DFT results

According to SG4, LaCu2Si3 (space group P6/mmm) has a cell volume of 94.24 Å³, a number of formula units Z of 1 and a volume per atom of 15.71 Å³.
At the DFT (r2SCAN) level, Li13Cd3 (space group Amm2) shows a cell volume of 607.7 Å³, a number of atoms in the cell of 32 and a volume per atom of 18.99 Å³.
According to rigid-ion Morse (force field), Mg3Zn2O5 (space group R-3m) has a cell volume (hexagonal axes, 30 atoms) of 280.0 Å³.
At the DFT (r2SCAN) level, VMo3 (space group Fm-3m) shows a cell volume of 239.8 Å³ and a number of atoms in the cell of 16.
According to PET-OMat-S (machine-learned potential), CaZn3Pd2 (space group Cmmm) has a cell volume (12 atoms) of 214.6 Å³ and a volume per atom of 17.89 Å³.
According to DFT-PBE, CoCuAl2 (space group P4/mmm) has a cell volume of 49.99 Å³ and a number of atoms in the cell of 4.
According to hybrid DFT (HSE06), Pb3SrTa2O9 (space group P-3m1) has a cell volume of 236.0 Å³, a number of atoms in the cell of 15 and a volume per atom of 15.74 Å³.
At the PET-MAD-S 1.6 (machine-learned potential) level, Ge5HfN8 (space group Pm) shows a cell volume (Z = 1) of 182.8 Å³.
According to PET-OMAD-S (machine-learned potential), SnSSe (space group I212121) has a cell volume (12 atoms) of 345.2 Å³.
At the HSE06+D3 level, tetragonal Ruddlesden-Popper Sr3Hf2O7 (space group I4/mmm) shows a cell volume of 344.2 Å³ and a number of formula units Z of 2.
According to r2SCAN+rVV10, C6H3N5 (space group P21/c) has a cell volume (Z = 4) of 609.3 Å³ and a volume per atom of 10.88 Å³.
At the vdW-DF3-opt1 level, krypton (space group P63/mmc) shows a cell volume (2 atoms) of 84.64 Å³.
According to r2SCAN+rVV10, SrCdGeS4 (space group Ama2) has a cell volume (Z = 4) of 679.6 Å³.
According to DFT-PBEsol, SrCa2Mg6Sb6 (space group P-31m) has a cell volume of 427.4 Å³ and a number of formula units Z of 1.
According to SevenNet-0 (machine-learned potential), A15 Mo3Ge has a cell volume of 122.6 Å³, a number of atoms in the cell of 8 and a volume per atom of 15.32 Å³.
At the PET-OMAD-S (machine-learned potential) level, WV2Ru (space group Fm-3m) shows a cell volume of 217.9 Å³, a number of atoms in the cell of 16 and a volume per atom of 13.62 Å³.